Calculated properties

Crystal	Symmetry	Theory	Result
CoMn	Pm-3m	HISS	magnetic moment 6.15 μB per formula unit
V3Cr2O12	Pbcn	r2SCAN	net magnetic moment per formula unit 3.00 μB
Nb2Zr3Si3C	P63/mcm	PBE	net moment per formula unit 0.00 μB
UPt3	Pm-3m	r2SCAN	net moment 2.18 μB per formula unit